{"compound": "LiIn2S3I", "space_group": "Cm", "method": "r²SCAN+rVV10", "mean Bader charge (Li) [e]": 0.89, "mean Bader charge (In) [e]": 1.31, "mean Bader charge (S) [e]": -1.01, "mean Bader charge (I) [e]": -0.49}
{"compound": "Pd2RhSi", "space_group": "Fmmm", "method": "r2SCAN meta-GGA", "mean Bader charge (Pd) [e]": -0.30, "mean Bader charge (Rh) [e]": -0.46, "mean Bader charge (Si) [e]": 1.05}
{"compound": "ordered Ta1.5Nb0.5Mn", "space_group": "P4/mmm", "method": "r2SCAN meta-GGA", "mean Bader charge (Ta) [e]": 0.45, "mean Bader charge (Nb) [e]": 0.13, "mean Bader charge (Mn) [e]": -0.73}
{"compound": "ordered Cd0.5Zn0.5Se2C2N2", "space_group": "I-4", "method": "r2SCAN meta-GGA", "mean Bader charge (Cd) [e]": 0.83, "mean Bader charge (Zn) [e]": 1.40, "mean Bader charge (C) [e]": 0.80, "mean Bader charge (N) [e]": -1.42, "mean Bader charge (Se) [e]": 0.06}
{"compound": "BPSe4", "space_group": "P222", "method": "r²SCAN+rVV10", "mean Bader charge (B) [e]": 0.83, "mean Bader charge (P) [e]": 0.52, "mean Bader charge (Se) [e]": -0.34}
{"compound": "Ba2AuGa3Al4", "space_group": "P-4m2", "method": "r2SCAN meta-GGA", "mean Bader charge (Ba) [e]": 1.19, "mean Bader charge (Au) [e]": -1.88, "mean Bader charge (Ga) [e]": -1.32, "mean Bader charge (Al) [e]": 0.87}
{"compound": "K8BaTe6", "space_group": "I-42m", "method": "r²SCAN+rVV10", "mean Bader charge (K) [e]": 0.78, "mean Bader charge (Ba) [e]": 1.35, "mean Bader charge (Te) [e]": -1.26}
{"compound": "TaCu", "space_group": "Pmmn", "method": "r2SCAN meta-GGA", "mean Bader charge (Ta) [e]": 0.50, "mean Bader charge (Cu) [e]": -0.50}
{"compound": "Mg2RhBi5", "space_group": "Cmcm", "method": "r²SCAN+rVV10", "mean Bader charge (Mg) [e]": 1.52, "mean Bader charge (Rh) [e]": -1.43, "mean Bader charge (Bi) [e]": -0.32}
{"compound": "C26H30Cl2F2N4O2Pd", "space_group": "P-1", "method": "r²SCAN+rVV10", "mean Bader charge (N) [e]": -1.26, "mean Bader charge (H) [e]": 0.08, "mean Bader charge (Pd) [e]": 0.71, "mean Bader charge (C) [e]": 0.27, "mean Bader charge (O) [e]": -1.21, "mean Bader charge (Cl) [e]": -0.56}
{"compound": "In5Bi3", "space_group": "I4/mcm", "method": "r²SCAN+rVV10", "mean Bader charge (In) [e]": 0.22, "mean Bader charge (Bi) [e]": -0.36}
{"compound": "Ti2Se3", "space_group": "R-3c", "method": "r2SCAN meta-GGA", "mean Bader charge (Ti) [e]": 1.59, "mean Bader charge (Se) [e]": -1.06}
{"compound": "Cs2C3HO3N3·2H2O", "space_group": "Imm2", "method": "r2SCAN meta-GGA", "mean Bader charge (Cs) [e]": 0.90, "mean Bader charge (C) [e]": 1.89, "mean Bader charge (O) [e]": -1.29, "mean Bader charge (N) [e]": -1.33, "mean Bader charge (H) [e]": 0.60}
{"compound": "LaFeNi2", "space_group": "P63/mmc", "method": "r2SCAN meta-GGA", "mean Bader charge (La) [e]": 1.41, "mean Bader charge (Fe) [e]": -0.01, "mean Bader charge (Ni) [e]": -0.70}
{"compound": "Cs2NaYAt6", "space_group": "Fm-3m", "method": "r²SCAN+rVV10", "mean Bader charge (Cs) [e]": 0.85, "mean Bader charge (Na) [e]": 0.85, "mean Bader charge (Y) [e]": 1.90, "mean Bader charge (At) [e]": -0.74}
{"compound": "RbLi6TaO6", "space_group": "R-3m", "method": "r2SCAN meta-GGA", "mean Bader charge (Rb) [e]": 0.78, "mean Bader charge (Li) [e]": 0.88, "mean Bader charge (Ta) [e]": 2.99, "mean Bader charge (O) [e]": -1.51}
{"compound": "Nb4Ge2CN", "space_group": "P-3m1", "method": "r2SCAN meta-GGA", "mean Bader charge (Nb) [e]": 1.38, "mean Bader charge (Ge) [e]": -0.95, "mean Bader charge (C) [e]": -1.86, "mean Bader charge (N) [e]": -1.75}
{"compound": "TiMnSi2", "space_group": "Pbam", "method": "r2SCAN meta-GGA", "mean Bader charge (Ti) [e]": 1.37, "mean Bader charge (Mn) [e]": -0.13, "mean Bader charge (Si) [e]": -0.62}
{"compound": "Tl5PaS4", "space_group": "C2/m", "method": "r²SCAN+rVV10", "mean Bader charge (Tl) [e]": 0.43, "mean Bader charge (Pa) [e]": 2.21, "mean Bader charge (S) [e]": -1.09}
{"compound": "MnAlCm3S7", "space_group": "P63", "method": "r2SCAN meta-GGA", "mean Bader charge (Mn) [e]": 1.21, "mean Bader charge (Al) [e]": 2.35, "mean Bader charge (Cm) [e]": 1.89, "mean Bader charge (S) [e]": -1.32}
{"compound": "Ba2Cu3ZnF14", "space_group": "C2/c", "method": "r2SCAN meta-GGA", "mean Bader charge (Ba) [e]": 1.76, "mean Bader charge (Cu) [e]": 1.65, "mean Bader charge (Zn) [e]": 1.55, "mean Bader charge (F) [e]": -0.72}
{"compound": "Ti6FeZn2", "space_group": "P-62m", "method": "r2SCAN meta-GGA", "mean Bader charge (Ti) [e]": 0.90, "mean Bader charge (Fe) [e]": -2.26, "mean Bader charge (Zn) [e]": -1.58}
{"compound": "La2Ru2CP2", "space_group": "C2/m", "method": "r2SCAN meta-GGA", "mean Bader charge (La) [e]": 1.55, "mean Bader charge (Ru) [e]": -0.07, "mean Bader charge (C) [e]": -1.14, "mean Bader charge (P) [e]": -0.91}
{"compound": "Ba4Al3Ge5", "space_group": "P-6m2", "method": "r2SCAN meta-GGA", "mean Bader charge (Ba) [e]": 1.17, "mean Bader charge (Al) [e]": 1.04, "mean Bader charge (Ge) [e]": -1.56}